First-principles data

We ran r2SCAN+U on cubic LuNi2O4 (Fd-3m) and found that its mean Bader atomic volume of lutetium is 13.9 Å3, its mean Bader atomic volume of nickel is 8.3 Å3 and its mean Bader atomic volume of oxygen is 12.2 Å3.

When orthorhombic TaNb12Al3 (Pmmm) is calculated with r²SCAN, the mean Bader atomic volume of tantalum is 19.9 Å3, the mean Bader atomic volume of niobium is 17.9 Å3 and the mean Bader atomic volume of aluminum is 15.9 Å3.

We ran r²SCAN on orthorhombic YOsB4 (Pbam) and found that its mean Bader atomic volume of yttrium is 12.4 Å3, its mean Bader atomic volume of osmium is 15.5 Å3 and its mean Bader atomic volume of boron is 8.3 Å3.

We ran r²SCAN on Rb3K2IO6 (C2/m) and found that its mean Bader atomic volume of rubidium is 25.7 Å3, its mean Bader atomic volume of potassium is 19.2 Å3, its mean Bader atomic volume of iodine is 8.9 Å3 and its mean Bader atomic volume of oxygen is 16.0 Å3.